Simulation summary

* ZrTiSi$_2$ (zirconium titanium silicide) (#31): PET-MAD-S 1.6 (machine-learned potential) volume of the unit cell 130.2 Å³, number of formula units Z 2, volume per atom 16.27 Å³
* CoNi$_3$SiV$_3$ (#6): MACE-MPA-0 (machine-learned potential) volume of the unit cell 92.86 Å³, number of formula units Z 1, volume per atom 11.61 Å³
* LiBi(CO$_3$)$_2$ (#5): HSE volume of the unit cell (20 atoms) 240.8 Å³
* Tl$_2$Pb$_2$Te$_3$ (thallium lead telluride) (#43): r2SCAN+rVV10 volume of the unit cell (Z = 8) 1883 Å³, volume per atom 33.63 Å³
* TaVC (tantalum vanadium carbide) (#156): MACE-MPA-0 (machine-learned potential) volume of the unit cell (Z = 1) 37.78 Å³
* rock-salt cadmium(II) oxide: SCAN volume of the unit cell 103.8 Å³, number of atoms in the cell 8
* CsGaC$_2$O$_6$ (#2): GGA-PBEsol (remark: doubtful: it relaxed to a cell whose proportions differ from the given one's by over 8%) volume of the unit cell (10 atoms) 135.4 Å³
* Mn$_2$NiMoO$_6$ (manganese nickel molybdenum oxide) (#146): optB88-vdW (remark: doubtful) volume of the unit cell (hexagonal axes) 308.5 Å³, number of formula units Z 3